1. a-Al0.56Si0.34Ge0.1O1.72: r2SCAN+rVV10 (remark: a learned potential made the glass) mass density 2.925 g/cm³, Young's modulus of elasticity 102.757 GPa, average cation CN 4.312, mean bond length ⟨d⟩ 1.744 Å, ΔEf -2.922 eV/atom
2. Sc-Zn-Al compound Sc4ZnAl3 (R-3m): DFT-r2SCAN electrical resistivity at 300 K 18.0 μΩ·cm
3. MnCo2InC (P4/mmm): DFT-r2SCAN EFG Vzz (C) -0.83 ×10²¹ V/m², C quadrupolar asymmetry parameter ηQ 0.28
4. 1L WSe2 in contact with W (111): r2SCAN+rVV10 unrelaxed work of separation W_sep 1.254 J/m^2, interlayer spacing at the contact 2.24 Å, work function Φ of the contact 4.214 eV, vacuum level shift on adding the 2D layer -0.053 eV